| Compound | Symmetry | System | Functional | Remark | Result |
|---|---|---|---|---|---|
| Sc$_{2}$Hf | Cm | - | DFT (r2SCAN) | - | NN Sc–Hf separation 2.87 Å; Sc–Sc nearest-neighbor distance 3.05 Å; Hf–Hf nearest-neighbor distance 3.15 Å |
| C2N4O4S3 | C2/c | at 1.5 GPa | PET-OMAD-S+D3(BJ) (machine-learned potential) | - | wavenumber of the lowest-lying optical phonon at the Brillouin zone centre (negative if imaginary) 51.33 cm-1 |
| GdTeBr | Pmmn | - | r2SCAN+rVV10 | - | Weiss constant θ -21 K |
| non-crystalline Al$_{0.72}$Zr$_{0.28}$O$_{1.64}$ | - | - | r2SCAN+rVV10 | a learned potential made the glass | high-frequency dielectric constant 3.41; static relative permittivity 12.9 |
| 3R-CuInO$_{2}$ | - | $\mathrm{Bi_{Cu}}$, 1 of 7 replaced | WC | doubtful: the moment doesn't fit the electron count, so bands are partly filled on this k-mesh | net spin magnetic moment per cell 1.336 μ_B; maximum spin magnetic moment on a single atom 0.433 μ_B |
| Ge$_{3}$SiO$_{8}$ | P3$_{2}$21 | - | DFT (r2SCAN) | - | highest linear electro-optical (Pockels) coefficient 0.85 pm/V; maximum electro-optic figure of merit n³r 3.89 pm/V; largest n³r divided by the dielectric constant along the field 0.71 pm/V |
| PrTeCl | P4/nmm | at 300 K | r2SCAN+rVV10 | - | κ$_{ph}$ 4.6 W/m·K; lattice contribution to thermal conductivity in the isotopically pure limit 4.7 W/m·K; lattice thermal conductivity including grain-boundary scattering (100 nm grains) 3.6 W/m·K; lattice thermal diffusivity 3.2 mm²/s; isochoric volumetric heat capacity 1.44 MJ/(m³ K); specific-heat-weighted anharmonic phonon linewidth in percent of frequency 1.6 |
| (100)-oriented Pd$_{5}$In$_{2}$Ge surface | Pbam | 8.4-Å-thick slab | DFT (r2SCAN) | - | D(E) averaged from about 0.2 eV below to about 0.2 eV above E$_{F}$ 0.369 states/eV per atom |
| TiNbAl | P63/mmc | +3.6% shear strain between [11-20] and [1-100] | MACE-MPA-0 (machine-learned potential) | - | wavenumber of the lowest-lying optical phonon at the Brillouin zone centre (negative if imaginary) 88.70 cm-1 |
| ZrMn$_{6}$Sn$_{6}$ | P6/mmm | - | r2SCAN+DMFT at 600 K with a fixed double counting | - | magnetic-ion share of the DMFT DOS at the gap edge where that share is smaller (0 if gapless or if a wide band sets the gap) 0.00 % |
| Ti8CN3 | C2/m | - | DFT (r2SCAN) | - | ΔH$_{f}$ -1.2 eV per atom |
| Y$_{6}$PSe$_{2}$S$_{3}$ | C2/m | - | DFT (r2SCAN) | - | G 50.0 GPa; Young's modulus 127 GPa; Poisson's ratio σ 0.26; crystal density 5.07 g/cc; bulk modulus under hydrostatic loading 89.6 GPa; elastic anisotropy index Aᵁ 1.4 |